orthorhombic BiTi4Sb (Cmmm); r2SCAN meta-GGA; E_hull: 66 meV atom⁻¹; cohesive energy of the solid: 4.26 eV per atom; N(EF): 0.66 per eV per atom; Sommerfeld parameter γ from the bare DOS at EF: 9.30 mJ/(mol K²); crystal density: 7.70 g/cm^3; E_form (SOC): -0.315 eV per atom
orthorhombic GaRh6Sc5 (Immm); r2SCAN meta-GGA; E_hull: 19 meV atom⁻¹; cohesive energy of the solid: 5.68 eV per atom; N(EF): 0.21 per eV per atom; Sommerfeld parameter γ from the bare DOS at EF: 6.0 mJ/(mol K²); crystal density: 7.92 g/cm^3
tetragonal AlNi12Ge3 (P4/mmm); r2SCAN meta-GGA; E_hull: 0.0 meV atom⁻¹; cohesive energy of the solid: 4.73 eV per atom; N(EF): 0.55 per eV per atom; Sommerfeld parameter γ from the bare DOS at EF: 20.8 mJ/(mol K²); crystal density: 8.95 g/cm^3
rhombohedral Pt2RhRuLa6 (R3); r2SCAN meta-GGA; E_hull: 56 meV atom⁻¹; cohesive energy of the solid: 5.41 eV per atom; N(EF): 0.69 per eV per atom; Sommerfeld parameter γ from the bare DOS at EF: 16.2 mJ/(mol K²); crystal density: 7.79 g/cm^3; E_form (SOC): -0.720 eV per atom
cubic Pd6Ca5Si6 (Im-3m); r2SCAN meta-GGA; E_hull: 0.0 meV atom⁻¹; cohesive energy of the solid: 4.54 eV per atom; N(EF): 0.32 per eV per atom; Sommerfeld parameter γ from the bare DOS at EF: 12.8 mJ/(mol K²); crystal density: 5.11 g/cm^3
orthorhombic Ni3CoFe4B4 (Amm2); PBEsol+DMFT; Sommerfeld coefficient γ: 136.0 mJ/(mol K²)
orthorhombic AgHfB (Cmcm); r2SCAN meta-GGA; E_hull: 44 meV atom⁻¹; cohesive energy of the solid: 5.67 eV per atom; N(EF): 0.26 per eV per atom; Sommerfeld parameter γ from the bare DOS at EF: 1.83 mJ/(mol K²); crystal density: 11.74 g/cm^3; E_form (SOC): -0.528 eV per atom
Co3O5F (P2/m); r²SCAN+U; E_hull: 171 meV atom⁻¹; N(EF): 0.26 per eV per atom; Sommerfeld parameter γ from the bare DOS at EF: 5.49 mJ/(mol K²); crystal density: 5.81 g/cm^3
monoclinic ZnLaC (C2/m); r2SCAN meta-GGA; E_hull: 26 meV atom⁻¹; cohesive energy of the solid: 4.67 eV per atom; N(EF): 0.76 per eV per atom; Sommerfeld parameter γ from the bare DOS at EF: 5.37 mJ/(mol K²); crystal density: 5.88 g/cm^3
tetragonal HfCs3F8 (I-42m); r2SCAN meta-GGA; E_hull: 56 meV atom⁻¹; cohesive energy of the solid: 4.53 eV per atom; N(EF): 0.86 per eV per atom; Sommerfeld parameter γ from the bare DOS at EF: 24.4 mJ/(mol K²); crystal density: 5.03 g/cm^3; E_form (SOC): -3.244 eV per atom
trigonal Pd2Co5Mn3 (P3m1); PBEsol+DMFT; Sommerfeld coefficient γ: 119.9 mJ/(mol K²)
orthorhombic Ta2NiCaN4 (Cmcm); r2SCAN meta-GGA; E_hull: 119 meV atom⁻¹; cohesive energy of the solid: 6.33 eV per atom; N(EF): 0.25 per eV per atom; Sommerfeld parameter γ from the bare DOS at EF: 4.64 mJ/(mol K²); crystal density: 9.65 g/cm^3; E_form (SOC): -1.095 eV per atom
orthorhombic V5Ti5Si6 (Amm2); r2SCAN meta-GGA; E_hull: 12 meV atom⁻¹; cohesive energy of the solid: 5.43 eV per atom; N(EF): 0.59 per eV per atom; Sommerfeld parameter γ from the bare DOS at EF: 22.2 mJ/(mol K²); crystal density: 4.90 g/cm^3
hexagonal AlLaTeO6 (P6_322); a learned potential, quasi-harmonic to first order, at constant pressure, without any electrons' part, on a structure that the potential relaxed and DFT didn't; heat capacity at constant pressure at 300 K by a learned potential: 159.3 J/(mol K)
monoclinic InAgBa4 (C2/c); r2SCAN meta-GGA; E_hull: 59 meV atom⁻¹; cohesive energy of the solid: 2.50 eV per atom; N(EF): 0.86 per eV per atom; Sommerfeld parameter γ from the bare DOS at EF: 12.18 mJ/(mol K²); crystal density: 4.51 g/cm^3
Nb5Rh (Cmmm); r2SCAN meta-GGA; E_hull: 29 meV atom⁻¹; cohesive energy of the solid: 6.46 eV per atom; N(EF): 0.64 per eV per atom; Sommerfeld parameter γ from the bare DOS at EF: 9.06 mJ/(mol K²); crystal density: 9.13 g/cm^3
rhombohedral MoCrF6 (R-3); r²SCAN+U; CV at 50 K: 24.8 J/(mol K); CV at 100 K: 72.0 J/(mol K); CV at 200 K: 132.8 J/(mol K); CV at 298 K: 161.6 J/(mol K); CV at 600 K: 188.0 J/(mol K); CV at 1000 K: 195.2 J/(mol K)
LuNbO4 (P2/c); r2SCAN meta-GGA; vibrational entropy at 50 K: 7.2 J/(mol K); vibrational entropy at 100 K: 28.8 J/(mol K); vibrational entropy at 200 K: 76.2 J/(mol K); vibrational entropy at 298 K: 117.0 J/(mol K); vibrational entropy at 600 K: 205.8 J/(mol K); vibrational entropy at 1000 K: 278.4 J/(mol K)
cubic Zn6AgLa2 (Fm-3m); r2SCAN meta-GGA; E_hull: 94 meV atom⁻¹; cohesive energy of the solid: 2.44 eV per atom; N(EF): 0.82 per eV per atom; Sommerfeld parameter γ from the bare DOS at EF: 17.37 mJ/(mol K²); crystal density: 7.00 g/cm^3
La2FeIr4Ge3 (P-4m2); r2SCAN meta-GGA; E_hull: 10 meV atom⁻¹; cohesive energy of the solid: 6.04 eV per atom; N(EF): 0.52 per eV per atom; Sommerfeld parameter γ from the bare DOS at EF: 12.2 mJ/(mol K²); crystal density: 11.86 g/cm^3; E_form (SOC): -0.765 eV per atom
trigonal GaFe2Ba3O9 (P-3m1); r²SCAN+U; E_hull: 94 meV atom⁻¹; N(EF): 0.32 per eV per atom; Sommerfeld parameter γ from the bare DOS at EF: 11.2 mJ/(mol K²); crystal density: 6.57 g/cm^3
orthorhombic P2O5 (Fdd2); r2SCAN meta-GGA; vibrational entropy at 50 K: 8.4 J/(mol K); vibrational entropy at 100 K: 28.0 J/(mol K); vibrational entropy at 200 K: 69.3 J/(mol K); vibrational entropy at 298 K: 105.0 J/(mol K); vibrational entropy at 600 K: 192.5 J/(mol K); vibrational entropy at 1000 K: 271.6 J/(mol K) [lab value: P4O10 (phase not stated): standard entropy 228.9 J/(mol K) (298 K)]
tetragonal MoGaO4 (I4_1md); r²SCAN+U, quasi-harmonic to first order, at constant pressure, with the electrons' part, if any; r2SCAN+U isobaric heat capacity at room temperature: 111.0 J/(mol K)
monoclinic Sn3Ta3Ti9C8As3 (Pm); a learned potential, harmonic, on a structure that the potential relaxed and DFT didn't; ω_upper/ω_lower of the lowest phonon gap (MLIP, 1 if none): 1.46; MLIP zero-point energy E_ZPE: 61.8 meV atom⁻¹; vibrational entropy at 298 K from a machine-learning potential: 577 J/(mol K)